According to DFT (r2SCAN), pyrochlore Mn2Sb2O7 has a cell volume V of 1046 Å³ and a number of atoms in the cell of 88.
According to hybrid DFT (HSE06), Nb2TaC2 (space group C2/c, monoclinic) has a cell volume of 257.6 Å³ and a number of formula units Z of 4.
According to r2SCAN+rVV10, Cs3Zn4Sb5O18 (space group C2/m, monoclinic) has a conventional cell volume of 1063 Å³ and a number of formula units Z of 2.
According to DFT (r2SCAN), Bi2CrO6 (space group P42/mnm) has a conventional cell volume (Z = 2) of 232.2 Å³.